Computed values

Task: estimate the r2SCAN with HSE06 band edges result for a manganese substitutional on lithium (Mn_Li) in ilmenite-type LiNbO₃ (R3̄) (remark: further charges may be stable).
Answer: no. of unpaired e⁻ (charge -2) 4, no. of unpaired e⁻ (charge -3) 5 and no. of unpaired e⁻ (charge -4) 4

Task: estimate the r2SCAN+rVV10 with HSE06 band edges result for a nitrogen substitutional on selenium (N_Se) in 2H-WSe₂.
Answer: no. of unpaired e⁻ (charge 0) 1 and no. of unpaired e⁻ (charge -1) 0.00

Task: estimate the r2SCAN with HSE06 band edges result for an antimony substitutional on germanium (Sb_Ge) in α-cristobalite GeO₂ (P4₁2₁2).
Answer: no. of unpaired e⁻ (charge +1) 0.00, no. of unpaired e⁻ (charge 0) 1 and no. of unpaired e⁻ (charge -1) 0.00

Q: What does r2SCAN with HSE06 band edges give for a nitrogen substitutional on sulfur (N_S) in Ag₂BeSiS₄ (I4̄) (remark: further charges may be stable)?
A: The no. of unpaired e⁻ (charge 0) is 1 and the no. of unpaired e⁻ (charge -1) is 0.00.

Q: What does r2SCAN+rVV10 with HSE06 band edges give for Cr on Pd's site in PdGeS3 (C2/m) (remark: further charges may be stable)?
A: The no. of unpaired e⁻ (charge +1) is 3 and the no. of unpaired e⁻ (charge 0) is 4.

Task: estimate the r2SCAN with HSE06 band edges result for a nitrogen substitutional on oxygen (N_O) in Cu₂HgO₄ (I4₁/a).
Answer: no. of unpaired e⁻ (charge +1) 0.00, no. of unpaired e⁻ (charge 0) 1 and no. of unpaired e⁻ (charge -1) 0.00

Q: What does r2SCAN with HSE06 band edges give for an oxygen vacancy defect (Vac_O) in CdPtGeO₅ (C2/c) (on the 8f position with (x, y, z) = (0.11, 0.21, 0.62)) (remark: further charges may be stable)?
A: The no. of unpaired e⁻ (charge 0) is 0.00, the no. of unpaired e⁻ (charge -1) is 1 and the no. of unpaired e⁻ (charge -2) is 0.00.

Task: estimate the r2SCAN+rVV10 with HSE06 band edges result for S vacancy in orthorhombic GeS2 (Fdd2) (site 16b at 0.06 0.37 0.82).
Answer: no. of unpaired e⁻ (charge +2) 0.00, no. of unpaired e⁻ (charge 0) 0.00, no. of unpaired e⁻ (charge -1) 1 and no. of unpaired e⁻ (charge -2) 0.00